{"compound": "chalcopyrite copper aluminum ditelluride", "system": "lead substitutional on copper (Pb_Cu), 1 in 8", "measured": "undoped CuAlTe2 (I-42d): band gap 2.06 eV", "method": "hybrid DFT (HSE06)", "calculated widest gap in the density of states around EF [eV]": 1.355, "calculated energy gap between occupied and unoccupied states [eV]": 0.000}
{"compound": "Rb2SnTe5", "space_group": "Fmmm", "system": "Sb substituting for Te (6-fold site), 1 in 20", "method": "r2SCAN+D3(BJ)-ATM", "calculated widest gap in the density of states around EF [eV]": 0.374, "calculated energy gap between occupied and unoccupied states [eV]": 0.374}
{"compound": "monoclinic Bi3InS6", "space_group": "Cm", "system": "antimony substitutional on bismuth (Sb_Bi) (site 3 of 3), 1 in 9", "method": "DD-RSH-CAM", "calculated widest gap in the density of states around EF [eV]": 1.423, "calculated energy gap between occupied and unoccupied states [eV]": 1.423}
{"compound": "Ga6AlPAs6", "space_group": "R3m", "system": "neutral Ga vacancy (site 6 of 6), 42-atom cell", "method": "r2SCAN+D3(BJ)", "calculated widest gap in the density of states around EF [eV]": 0.798, "calculated energy gap between occupied and unoccupied states [eV]": 0.000}
{"compound": "tetragonal Ag2CdGeTe4", "space_group": "I-42m", "system": "tin substitutional on germanium (Sn_Ge), 1 in 4", "method": "HISS", "calculated widest gap in the density of states around EF [eV]": 0.922, "calculated energy gap between occupied and unoccupied states [eV]": 0.922}
{"compound": "Rb2SiH5F", "space_group": "I4mm", "method": "DD-PBE0", "calculated widest gap in the density of states around EF [eV]": 5.470, "calculated energy gap between occupied and unoccupied states [eV]": 5.470}
{"compound": "Ba3MoO6", "space_group": "R-3", "system": "Nb substituting for Mo (site 2 of 2), 1 in 4", "method": "hybrid DFT (HSE06)", "calculated widest gap in the density of states around EF [eV]": 3.193, "calculated energy gap between occupied and unoccupied states [eV]": 0.578, "net spin magnetisation per cell [μ_B]": 1, "largest local magnetic moment (spin contribution) [μ_B]": 0.145}
{"compound": "monoclinic Ac2CoSnO6", "space_group": "C2/m", "system": "copper substitutional on cobalt (Cu_Co), 1 in 4", "method": "hybrid DFT (HSE06)", "remark": "not the ground state; doubtful", "calculated widest gap in the density of states around EF [eV]": 2.788}